crystal; space group; system; theory; remark; direction-averaged surface stress (tensile positive) [N/m]
CsCl-type MgRh; Pm-3m; (111) surface, ending in half a plane of Rh over Mg; r²SCAN; -; 1.2
CsTbSiS4; P212121; (001) surface, ending in Cs over S; r2SCAN+rVV10; 4f levels left out; 0.1
Ag₄SiO₄; P4₂/n; (111) facet, top layer O, then Ag; r²SCAN; -; 0.8
MnGa4; Im-3m; (110) surface, ending in half a plane of Ga over MnGa2; r²SCAN; -; -0.3
Ca₃Pd₇Si₄; C2/m; (010) facet, top layer Ca₃Pd₇Si₄, then Ca₃Pd₇Si₄; r²SCAN; -; 1.4
Hf₃TaC₄; R3̄m; (0001) facet, top layer a half-occupied layer of Ta, then C; r²SCAN; -; -2.5
Y₃SbTe₂; Immm; (010) facet, top layer Y₃SbTe₂, then Y₃SbTe₂; r2SCAN+rVV10; -; 1.7
Y₂FeGa₈; P4/mmm; (101) facet, top layer a half-occupied layer of Ga, then Ga and Y; r²SCAN; -; 1.4
cubic GeV₄S₈; -; (110) facet, top layer S, then a half-occupied layer of S and V; r²SCAN; -; 0.6
Zr₂FeNiIr₂Al₂; P4̄m2; (001) facet, top layer a half-occupied layer of NiIr, then ZrAl; r²SCAN; -; 2.7
MgAuGa; P-62m; (10-10) surface, ending in Mg over Au; r²SCAN; -; 1.4
CuScW₂O₈; P1̄; (11̄1) facet, top layer O, then O and O; r²SCAN; -; 1.8
ZrSi2; Cmcm; (001) surface, ending in half a plane of ZrSi2 over ZrSi2; r²SCAN; -; 1.5
Co3In2O8; C2/m; (110) surface, ending in O over O and In; r²SCAN; -; 1.0
AgCuS; Pnma; (001) facet, top layer Cu, then Ag; r²SCAN; -; -0.1
Ag₂HgSnTe₂Se₂; C2; (001) facet, top layer a half-occupied layer of Hg, then Te; r2SCAN+rVV10; -; 0.3